DFT results

| Crystal | Symmetry | Case | Theory | Remark | Result |
|---|---|---|---|---|---|
| orthorhombic PtCuW2 | Pmmm, #47 | - | DFT-PBEsol | - | lowest q = 0 optical phonon frequency ν_opt (minus sign if imaginary) 80.48 cm⁻¹ |
| HoAs(100) [Fm-3m] on Ba2ZnN2(001) [I4/mmm] | - | - | r2SCAN+rVV10 | this method failed a lab check: work of separation | W_sep 1.53 J/m² |
| Pd2Si(11-21) [P-62m] on SrO(100) [Fm-3m] | - | - | r2SCAN+rVV10 | - | shortest nearest-neighbor distance across the interface 1.69 Å; interface dipole 2.71 eV |
| amorphous C76Si14O10 at 2.637 g/cm³ | - | - | r2SCAN+rVV10 | a learned potential made the glass; this method failed its lab check; its conductivities tend to be low | Allen-Feldman thermal conductivity at 100 K 0.403 W/(m K); Allen-Feldman thermal conductivity at 150 K 0.713 W/(m K); Allen-Feldman thermal conductivity at 200 K 1.00 W/(m K); Allen-Feldman thermal conductivity at 250 K 1.25 W/(m K); Allen-Feldman thermal conductivity at 400 K 1.76 W/(m K); Allen-Feldman thermal conductivity at 500 K 1.95 W/(m K) |
| tetragonal In3CuP2S2 | P-4m2, #115 | - | r2SCAN shifted to the HSE06 gap | - | computed offset of the absorption onset above the band gap 0.04 eV; direct absorption onset at α = 10 μm⁻¹ 2.24 eV; α at 589 nm (direct transitions only) 5.9 per μm; theoretical maximum power conversion efficiency of a 0.5 μm thick solar cell from direct absorption 30.2 % |
| cubic Mg4YLa | F-43m, #216 | - | DFT (r2SCAN) | - | plasma frequency 3.27 eV; rms Fermi velocity ⟨v_F²⟩^(1/2) 3.20 ×10⁵ m/s; ρ0λ product 16.1 ×10⁻¹⁶ Ω m² |
| In4Sn3O12 | P1 | holes | r2SCAN with spin–orbit coupling | The holes are so heavy that they may hop rather than move in bands, which the calculation assumes | thermopower at 600 K for a doping level of 1e+18 cm⁻³ 827 μV/K; thermopower at 600 K for a doping level of 1e+19 cm⁻³ 628 μV/K; thermopower at 600 K for a doping level of 1e+20 cm⁻³ 430 μV/K; thermopower at 600 K for a doping level of 1e+21 cm⁻³ 232 μV/K |
| orthorhombic InYBa2Te5 | Cmc21, #36 | - | optB86b-vdW | - | formation energy from the elements -1.35 eV/atom |
| monoclinic AlIn2Sr2 | C2/m, #12 | - | DFT (r2SCAN) | - | (ρλ)_max (worst transport axis) 86.0 ×10⁻¹⁶ Ω m² |
| orthorhombic cadmium germanium nitride (CdGeN2) | Pna21, #33 | interstitial Cl atom (Cl_i) | r2SCAN, against HSE06's band edges | - | EC − ED 0.20 eV; depth of the deepest CTL from the closest band edge 0.20 eV |
| Ce3Al4Si6 | P-3m1 | - | DFT (r2SCAN) | - | Ce 5d electron count per atom (filled states) 2.3; cerium 5d band centre (filled states only, Fermi level at zero) -2.71 eV; Ce 4f electron count per atom (filled states) 1.2; cerium 4f band centre (filled states only, Fermi level at zero) -0.43 eV; Al 3p electron count per atom (filled states) 1.9; aluminum 3p band centre (filled states only, Fermi level at zero) -4.72 eV |
| monoclinic Cr3K2S6 | C2/m, #12 | - | DFT (r2SCAN) | - | μ0M 0.39 T; degree of spin polarisation at the Fermi energy 98 % |
| tetragonal CuNi6Mo | P4/mmm, #123 | - | DFT (r2SCAN) | - | ħω_p (intraband, unscreened) 2.79 eV; smallest principal value of unscreened ħω_p 2.16 eV; −Re(ε)/Im(ε) at a wavelength of 633 nm 0.34; solar absorptance of an opaque sample 30 %; luminous transmittance T_lum for a 10 nm thin film 11 %; hyperbolic spectral bandwidth Δ(ħω) 0.00 eV |
| cubic LuRbFr2F6 | Fm-3m, #225 | - | DFT (r2SCAN) | - | n-type DOS effective mass 0.42 m₀; Nc at 300 K 6.7e+18 cm^-3; gap to the next-higher conduction band 1.74 eV; hole eff. mass 31 m₀; energy separation between the two highest valence bands 0.00 eV |
| La4GeZrO10 | Amm2 | - | rSCAN | doubtful: it includes the strain energy of another functional's geometry | formation energy from the elements -3.32 eV/atom |
| Sc3Mg3Rh2 | P-62m | - | DFT (r2SCAN) | - | absorption cross section per particle volume (C_abs/V) for a small sphere immersed in water, 400 to 700 nm 21 μm²/μm³; absorption cross section per particle volume (C_abs/V) for a small sphere immersed in water, 700 to 1350 nm 5.4 μm²/μm³ |
| orthorhombic CrCdTlF6 | Imma, #74 | - | r2SCAN+U | - | zz component of the Tl electric-field-gradient tensor in its principal axis system -3.44 ×10²¹ V/m²; Tl-site field-gradient asymmetry parameter 0.05; zz component of the Cd electric-field-gradient tensor in its principal axis system 11.9 ×10²¹ V/m²; Cd-site field-gradient asymmetry parameter 0.95; zz component of the Cr electric-field-gradient tensor in its principal axis system 3.83 ×10²¹ V/m²; Cr-site field-gradient asymmetry parameter 0.02 |
| GaN/a-Ti0.7Nb0.3O1.84N0.2 interface | - | - | DFT (r2SCAN) | a learned potential made the glass | dielectric layer mass density 3.702 g/cc; optical dielectric constant of the insulator 4.963 |
| rhombohedral Tl4NaK3Br8 | R-3m, #166 | - | r2SCAN+rVV10 | - | nearest-neighbour bond length d(Na–Br) 3.10 Å; nearest-neighbour bond length d(K–Br) 3.22 Å; nearest-neighbour bond length d(Tl–Br) 3.29 Å |
| orthorhombic AuMgO2 | Cmmm, #65 | - | r2SCAN with spin–orbit coupling | The undoped crystal's own electrons and holes change the coefficient by 10 μV/K or more up to 10²⁰ per cm³ at 300 K, up to 10²⁰ at 600 K and up to 10²¹ at 900 K, and the second set's often at heavier doping and lower temperature too. Those values, of which some even have their sign reversed, hang on the overlap, and on giving electrons and holes the same relaxation time. r2SCAN can close a real gap. HSE06 gives these bands a gap of 0.37 eV | electrical conductivity per relaxation time σ/τ of the undoped material at 300 K 20 ×10¹⁸ per Ω m s; electrical conductivity per relaxation time σ/τ of the undoped material at 600 K 25 ×10¹⁸ per Ω m s; electrical conductivity per relaxation time σ/τ of the undoped material at 900 K 31 ×10¹⁸ per Ω m s |
| orthorhombic FrFePO4·6H2O | Imm2, #44 | - | r2SCAN+U shifted to the HSE06 gap | - | direct absorption onset at α = 1 μm⁻¹ 6.12 eV; computed offset of the absorption onset above the band gap 2.54 eV; direct absorption onset at α = 10 μm⁻¹ 7.33 eV; α at 589 nm (direct transitions only) 0.00 per μm; theoretical maximum power conversion efficiency of a 0.5 μm thick solar cell from direct absorption 0.0 % |
| orthorhombic Sc7SiS5 | Cmcm, #63 | - | DFT (r2SCAN) | - | ⟨V_Bader⟩(Sc) 11.9 Å^3; ⟨V_Bader⟩(Si) 33.2 Å^3; ⟨V_Bader⟩(S) 24.7 Å^3 |
| Na(110) [Im-3m] on AlSb(110) [F-43m] | - | - | r2SCAN+rVV10 | - | shortest nearest-neighbor distance across the interface 3.03 Å; interface dipole -1.39 eV |
| orthorhombic gallium oxychloride (GaOCl) | Pmmn, #59 | - | r2SCAN+rVV10 | - | O quadrupolar coupling magnitude 2.51 MHz; maximum oxygen nuclear quadrupole resonance (NQR) frequency 0.746 MHz; zz component of the Cl electric-field-gradient tensor in its principal axis system -12.3 ×10²¹ V/m²; Cl-site field-gradient asymmetry parameter 0.24; Cl quadrupolar coupling magnitude 24.4 MHz; maximum chlorine nuclear quadrupole resonance (NQR) frequency 12.3 MHz |